crystal; space group; functional; result
MgCu2-type YPt2; -; DFT-r2SCAN; "volume of the unit cell 447.1 Å³; number of atoms in the cell 24"
Ba3PbSe4; Pm-3m; r²SCAN+rVV10; "cell volume V 274.7 Å³; number of atoms in the cell 8"
Hf2SnSiO8; I-4m2; DFT (LDA); "unit cell volume 278.0 Å³; number of atoms in the cell 24"
AuICl2; C2221; rev-vdW-DF2; unit cell volume (Z = 4) 475.2 Å³
La2IrSi3; Fmmm; r²SCAN+rVV10; volume of the conventional unit cell (48 atoms) 1037 Å³
fcc aluminium; -; PBE+D3; "volume of the conventional unit cell 63.08 Å³; number of atoms in the cell 4"
ordered K2Te1.5S1.5; P1; r²SCAN+rVV10; unit cell volume (10 atoms) 309.2 Å³
ordered Nb3Mo0.5W0.5; Cmmm; DFT-r2SCAN; "unit cell volume 276.9 Å³; number of atoms in the cell 16; volume per atom 17.30 Å³"
SnGeO4; Cmmm; DFT-PBE; "volume of the conventional unit cell 133.3 Å³; number of formula units Z 2"
In6PSb5; Pmmm; DFT-PBEsol; unit cell volume (Z = 1) 299.7 Å³
SrAl4; I4/mmm; DFT (LDA); unit cell volume (10 atoms) 211.8 Å³
Pt2SbTe; R-3m; r²SCAN+rVV10; "volume of the unit cell (hexagonal axes) 540.5 Å³; number of formula units Z 6; volume per atom 22.52 Å³"
BeHCl; C2/m; r²SCAN+rVV10; unit-cell volume (Z = 4) 186.5 Å³
RuPt3; Pm-3m; DFT-r2SCAN; "conventional cell volume 59.50 Å³; number of formula units Z 1"
TaIrRhNi; Pmmm; DFT-r2SCAN; "cell volume V (Z = 1) 55.44 Å³; volume per atom 13.86 Å³"
Ba2UO2Cl2F4; C2/m; DFT-r2SCAN; conventional cell volume (22 atoms) 438.7 Å³